Computed values

HfPtS4 (space group P-3m1), +2% biaxial strain in the (0001) plane, other dimensions held by SevenNet-0+D3(BJ) (machine-learned potential) (remark: without LO-TO splitting) -> ω$_{max}$(Γ) 333 1/cm